Simulation summary

[r²SCAN] AsCo3 in Cmcm: unscreened free-carrier plasma energy ħω_p = 4.68 eV, minimum unscreened plasma energy over polarizations = 3.49 eV, energy of the lowest-lying plasmon = 18.54 eV, plasmonic FOM (−Re ε/Im ε) at 633 nm = 0.32, solar absorptance of an opaque sample = 36 %, fraction of daylight transmitted by a 10-nm-thick film = 21 %
[r²SCAN] CdO7P2Rb2 in P21/c, neutral vacant P site (VP), 4e (0.25, 0.75, 0.59), P-rich environment: defect formation energy without geometry optimisation = 16.08 eV, Δμ_tot = 1 μ_B
[r²SCAN] NPtSr4 in C2/c: CIELAB lightness = 61, CIELAB a* = 1, CIELAB b* = 4, CIELAB chroma C* = 4
[r2SCAN with HSE06 band edges] CMgN2 in R-3m, Li incorporated on the Mg sublattice (LiMg), at the defect's most favorable μ limit (remark: further charges may be stable): charge-state 0 formation energy (E_F at the VB maximum) = 2.48 eV, charge-state -1 formation energy (E_F at the VB maximum) = 3.43 eV
[HSE06] MoNi2P4W in P-6m2: calculated VBM–CBM gap = 0.00 eV
[r2SCAN shifted to the HSE06 gap + spin-orbit coupling] F6Fr2GaTl in Fm-3m: E_onset (direct absorption, α = 10/μm) = 6.10 eV, α_direct at λ = 589 nm = 0.00 per μm, η_max of an ideal 0.5 μm thick solar cell (direct transitions only) = 0.0 %
[PBEsol] Mg3Pb3Se5Te in P3m1: orientationally averaged effective hole mass (harmonic average) = 0.855 mₑ
[LAK] Pt3Ge2 in Cmcm: calculated VBM–CBM gap = 0.00 eV
[r²SCAN] Pt2Rh4V in C2/m: real part of the dielectric constant at a wavelength of 633 nm = -31, imaginary relative permittivity (2nk) at 633 nm = 41
[r2SCAN+rVV10] RhSTe2Y4 in P2/m: calculated VBM–CBM gap = 0.00 eV
[r²SCAN] AuCu14Ge in Amm2: V_zz at the Ge nucleus = -2.30 ×10²¹ V/m², germanium electric field gradient (EFG) asymmetry parameter = 0.62, unsigned quadrupole coupling constant (QCC) of Ge = 10.9 MHz, position of the highest-frequency peak in the germanium NQR spectrum = 1.76 MHz
[r2SCAN+U] Fe2O4Si in R-3: asymptotic Curie temperature = -4.1 K; vs measured: Fe2O4Si (fayalite, Pnma): Curie-Weiss temperature -37 K
[r2SCAN+rVV10] Bi3S4 in C2/m: average Bader volume per Bi atom = 24.0 Å^3, average Bader volume per S atom = 30.3 Å^3
[r²SCAN] Na2HfReO6 in I4/m: absolute value of the spin moment μ_S at the Re site (SOC included) = 0.07 μ_B, net spin moment with SOC = 0.17 μB per formula unit
[r²SCAN] Ti2PdCu in P4/mmm: elastic shear modulus = 53.9 GPa, E-modulus = 144 GPa, negative ratio of transverse to axial strain = 0.34, density ρ = 7.46 g/cm3, B = 145 GPa, A_U = 1.5
[HSE06] CrPt2In in P4/mmm, -2.4% biaxial strain in the (001) plane: calculated VBM–CBM gap = 0.00 eV